## orthorhombic AlCu2Rh2Ti3 (Pmm2), +2.4% biaxial strain in the (001) plane, other dimensions held
DFT-PBEsol results
reflectance at 589 nm: 53.59 %
refractive index at 589 nm: 3.153
extinction coefficient at 589 nm: 3.151
refractive index at 193 nm: 1.210
extinction coefficient at 193 nm: 2.185

## ZnN (F-43m)
DFT-PBEsol results
reflectance at 589 nm: 87.69 %
refractive index at 589 nm: 0.351
extinction coefficient at 589 nm: 3.097
refractive index at 193 nm: 2.242
extinction coefficient at 193 nm: 0.468

## Se2Te (C2)
DFT-HSE06 results
reflectance at 589 nm: 63.21 %
refractive index at 589 nm: 6.291
extinction coefficient at 589 nm: 3.904
refractive index at 193 nm: 0.964
extinction coefficient at 193 nm: 1.454

## monoclinic Co3Ir3Ta2 (Pm)
DFT-PBEsol results
reflectance at 589 nm: 58.57 %
refractive index at 589 nm: 4.801
extinction coefficient at 589 nm: 3.563
refractive index at 193 nm: 1.383
extinction coefficient at 193 nm: 2.530

## antiperovskite Sc3InN (Pm-3m)
TPSS results
reflectance at 589 nm: 49.83 %
refractive index at 589 nm: 3.960
extinction coefficient at 589 nm: 2.640
refractive index at 193 nm: 1.128
extinction coefficient at 193 nm: 1.958

## cubic hydrogen chloride (Fm-3m), at 1.5 GPa
SCAN results
reflectance at 589 nm: 35.97 %
refractive index at 589 nm: 3.660
extinction coefficient at 589 nm: 1.072
refractive index at 193 nm: 0.118
extinction coefficient at 193 nm: 1.599

## orthorhombic Ag3Ge (Pmmn)
BEEF-vdW results
reflectance at 589 nm: 66.07 %
refractive index at 589 nm: 3.086
extinction coefficient at 589 nm: 4.436
refractive index at 193 nm: 0.958
extinction coefficient at 193 nm: 1.634

## stannite SnHgCu2Se4 (I-42m), -2% biaxial strain in the (001) plane
DFT-r2SCAN results
reflectance at 589 nm: 28.91 %
refractive index at 589 nm: 2.834
extinction coefficient at 589 nm: 1.116
refractive index at 193 nm: 1.978
extinction coefficient at 193 nm: 1.777

## trigonal Al2B6N5P3 (P3m1), +1% uniaxial strain along [1-100]
DFT-PBEsol results
reflectance at 589 nm: 23.63 %
refractive index at 589 nm: 2.891
extinction coefficient at 589 nm: 0.042
refractive index at 193 nm: 3.059
extinction coefficient at 193 nm: 1.538

## ferberite (FeWO4) (P2/c), +1.5% biaxial strain in the (001) plane
DFT-r2SCAN results
reflectance at 589 nm: 14.55 %
refractive index at 589 nm: 2.219
extinction coefficient at 589 nm: 0.160
refractive index at 193 nm: 1.774
extinction coefficient at 193 nm: 1.141
experiment: unstrained FeWO4 (ferberite, P2/c): refractive index = 2.4 (at 671 nm)

## Hf3Au5 (P4/mmm), on the lattice of Ti3Au5
DFT-r2SCAN results
reflectance at 589 nm: 46.69 %
refractive index at 589 nm: 3.252
extinction coefficient at 589 nm: 2.514
refractive index at 193 nm: 2.156
extinction coefficient at 193 nm: 2.481